YNiSi (yttrium nickel silicide) in I4_1md, no. 109 was studied in r2SCAN meta-GGA, where its heat of formation equals -0.84 eV atom⁻¹.
MnSb(10-10) deposited on SnO2(100) was studied in r2SCAN+rVV10, where its shortest interatomic distance across the interface equals 1.87 Å and its interface dipole Δ equals -1.41 eV.
Within r2SCAN meta-GGA, Rb5TlF6 (rubidium thallium fluoride) in C2/m, no. 12 is found to have a heat of formation of -2.70 eV atom⁻¹.
A neutral vacancy on the Se sublattice in ordered WSe0.5S1.5 in P-6m2, no. 187 (selenium chemical potential at its upper limit) was studied in r2SCAN+rVV10, where its E_form equals 2.50 eV.
Within r2SCAN with HSE06 band edges, an As interstitial in NaW2O5(AsO4) in P2_12_12_1, no. 19 (in the growth limit that most favours this defect) is found to have a charge-state +3 formation energy (E_F at the VB maximum) of -7.01 eV.
Within r2SCAN meta-GGA, a neutral vacancy on the Hf sublattice in Hf-Ti-Al compound Hf2Ti2Al3 in Cmmm, no. 65 (supercell of 28 atoms) is found to have a density of electronic states g(E) within roughly 0.4 eV on either side of the Fermi level of 0.675 states/eV per atom.
Within r2SCAN meta-GGA, the Zr-Ni-Pt compound Zr4NiPt in I422, no. 97 is found to have an occupation n_4d per Zr atom of 3.1, a normalized first moment of the occupied Zr 4d projected density of states about E_F of -1.55 eV, an occupation n_3d per Ni atom of 8.8, a normalized first moment of the occupied Ni 3d projected density of states about E_F of -2.14 eV, an occupation n_5d per Pt atom of 8.8 and a normalized first moment of the occupied Pt 5d projected density of states about E_F of -4.44 eV.
Within r2SCAN meta-GGA, BaY3InSi2 (barium yttrium indium silicide) in Pmmn, no. 59 is found to have a mass density of 4.78 g/cm3, a decomposition energy (negative if stable) of 46 meV atom⁻¹, a cohesive energy of 4.43 eV atom⁻¹ and a Fermi-level density of states of 0.44 per eV per atom.
Within PET-MAD-S 1.6 (machine-learned potential), the Ti-Nb-Mo-Al compound TiNbMo3Al in Amm2, no. 38 (remark: doubtful: the cell is unstable against strain in DFT) is found to have a bulk modulus B of 159 GPa.
Within PET-OMat-S (machine-learned potential), GaAl4N2As3 in R3m, no. 160 is found to have a lowest zone-center optical phonon frequency (negative if imaginary) of 46.59 cm⁻¹.
C24H16N8O12 in P-1 was studied in r2SCAN+rVV10, where its E above hull equals 454 meV atom⁻¹, its cohesive energy equals 5.07 eV atom⁻¹ and its mass density equals 1.69 g/cm3.
SrO (strontium oxide) in P6_3/mmc, no. 194 was studied in DD-r2SCANH with spin-orbit coupling, where its minimum direct energy gap less the fundamental gap with the dielectric-dependent hybrid DD-r²SCANH equals 0.00 eV.
Within r2SCAN meta-GGA, Hf2Ga3 on an InGaP2(001) substrate is found to have an interfacial energy σ of 0.38 J/m².
The (100) surface plane of V2MoO6 (vanadium molybdenum oxide) in P4_2/mnm, no. 136 (9.3 Å thick film) was studied in r2SCAN+rVV10, where its work function equals 5.88 eV.
Within r2SCAN+D4, the (100) surface plane of ordered LiHg0.5Cd0.5Bi in P2_1/m, no. 11 is found to have an E_surf of 0.29 J/m².
the La-Ni-Zn compound La2Ni2Zn in P4/mbm, no. 127 was studied in r2SCAN meta-GGA, where its real part of the dielectric function at 633 nm equals -5.7 and its imaginary part of the dielectric function at 633 nm equals 21.
Within r2SCAN meta-GGA, the V-W-Pd compound V2WPd in Cmmm, no. 65 is found to have a real part of the dielectric function at 633 nm of -0.16 and an imaginary part of the dielectric function at 633 nm of 30.
Br-site Cl in IrTe6Br3 in R-3c, no. 167 (chemical potential limit: equilibrium with host decomposition phases) was studied in r2SCAN+rVV10 with HSE06 band edges, where its charge-state 0 formation energy (E_F at the VB maximum) equals 0.10 eV.
The (010) surface plane of Mn2ZnN (manganese zinc nitride) in Cmcm, no. 63 was studied in r2SCAN meta-GGA, where its work function equals 4.20 eV.
Within r2SCAN+rVV10, the 121Sb Mössbauer spectrum of KAg2SbS4 in I-42m, no. 121 is found to have an antimony isomer shift referenced to InSb of 2.15 mm/s, a nuclear quadrupole coupling constant of antimony of -0.62 mm/s, a principal component of the electric field gradient at the antimony site of 1.41 ×10²¹ V/m² and an asymmetry parameter η of the Sb EFG tensor of 0.00.
Within HSE06 hybrid DFT, interstitial Ag in amorphous Zr2Al2O7 (remark: this method missed its lab check; a learned potential made the glass) is found to have a 1σ site-to-site variation in the vertical trap level above E_V, charge state change +2 to +1 of 0.35 eV, a 1σ site-to-site variation in the vertical trap level above E_V, charge state change 0 to +1 of 0.16 eV, a 1σ site-to-site variation in the vertical trap level above E_V, charge state change 0 to -1 of 0.13 eV and a 1σ site-to-site variation in the vertical trap level above E_V, charge state change -1 to 0 of 0.34 eV.
Sn-site Sb in La2SnS5 (lanthanum tin sulfide) in Pbam, no. 55 was studied in HSE06 hybrid DFT, where its (+/0) donor level above the valence band equals 0.43 eV, its (+/0) donor level below the conduction band equals 0.16 eV, its (0/-) acceptor level above the valence band equals 0.50 eV and its (0/-) acceptor level below the conduction band equals 0.10 eV.
the Sr-Ni-Ir compound SrNiIr in Imma, no. 74 was studied in r2SCAN meta-GGA, where its single-crystal elastic constant C44 equals 59.5 GPa, its single-crystal elastic constant C55 equals 50.8 GPa and its single-crystal elastic constant C66 equals 44.6 GPa.
Co2AlGe2 (cobalt aluminum germanide) in P-3m1, no. 164 was studied in DFT (PBEsol), where its lowest zone-center optical phonon frequency (negative if imaginary) equals 151.6 cm⁻¹, its phonon-limited basal-plane resistivity at 300 K equals 10.52 μΩ·cm, its c-axis electron-phonon resistivity at 300 K equals 15.20 μΩ·cm, its λ_ep equals 0.177 and its 300 K electron mean free path equals 14.45 nm.